DFT results

crystal  symmetry  system  theory  remark  result
SnGeCl4  C2/m  -  r2SCAN+rVV10 shifted to the HSE06 gap  -  index of refraction for 589 nm light polarized perpendicular to the bc-plane 2.19; refractive index along the b axis at 589 nm 2.30; nc(589 nm) 2.31
Ba3(BO3)(PO4)  P63mc  -  r²SCAN  signs depend on the cell's orientation  second harmonic generation (SHG) coefficient d31 -0.53 pm/V; second harmonic generation (SHG) coefficient d33 -0.52 pm/V
In3Sc2N5  C2/m  +1% [001] uniaxial strain  LDA  -  computed bandgap 1.27 eV
AgCu2I4  I-4  -  OFR2  -  volume 30.8 A^3/atom
Fe3InSn2  P6/mmm  -  LDA (VWN)  not the ground state  magnetic moment 0.81 μB per atom
BaMg4Zn  Pmma  (101) surface, Ba-terminated, with Mg beneath  r²SCAN  -  WF 2.62 eV
CaMg15  P-6m2  -  r²SCAN  -  unscreened Drude ħω_p 5.33 eV; lowest principal unscreened plasma frequency 4.49 eV; lowest-energy plasmon 10.67 eV; plasmonic quality factor −ε1/ε2 at 633 nm 3.3; percentage of solar radiation absorbed by an opaque slab 11 %; visible light transmittance of a 10 nm film 29 %
CdGa4P4Te  R3m  -  PBEsol  -  volume 22.3 A^3/atom